Calculated properties

| crystal | symmetry | case | method | volume [Å³/atom] |
|---|---|---|---|---|
| monoclinic SrLaNbVO6 | Pc | - | r2SCAN+U | 12.8 |
| monoclinic Y3GaSe2 | C2/m | - | DFT (PBEsol) | 23.6 |
| trigonal ZrTi2Se6 | P-3m1 | - | DFT-LDA | 21.2 |
| tetragonal SrCa2RhIn | P4/mmm | - | r2SCAN meta-GGA | 31.4 |
| trigonal MgCoTe3 | P-3 | - | r2SCAN+rVV10 | 27.0 |
| orthorhombic ZrFe2SiC | Cmcm | - | r2SCAN meta-GGA | 12.5 |
| monoclinic SrMo5O8 | P2_1/c | - | r2SCAN meta-GGA | 11.7 |
| monoclinic Ti2SSe3 | Pm | - | BEEF-vdW | 23.1 |
| monoclinic Rb3Sr2USe6 | C2/m | - | r2SCAN+rVV10 | 32.8 |
| orthorhombic TaNbB | Cmcm | - | r2SCAN meta-GGA | 13.7 |
| tetragonal CaLa3In12 | P4/mmm | - | r2SCAN meta-GGA | 26.8 |
| tetragonal CuIn2AsSe2 | I-4m2 | (001)-plane biaxial strain: -3% | MACE-MPA-0 (machine-learned potential) | 26.3 |